Sr5As4 [Cmce], temperature: 300
functional: self-consistent phonons (a learned potential corrected by r2SCAN+rVV10, on DFT's structure as the potential relaxed it when warm)
F_vib(300 K, SCPH, r2SCAN-corrected MLIP): -47.1 meV/atom
vibrational entropy at 300 K from SCPH with an r2SCAN-corrected machine-learning potential: 367.2 J/(mol K)
onset temperature of phonon stability (SCPH, ML potential corrected to r²SCAN): 0.0 K
SCPH anharmonicity σ at T = 300 K excluding zero-point fluctuations (interatomic potential corrected to the r2SCAN level): 0.21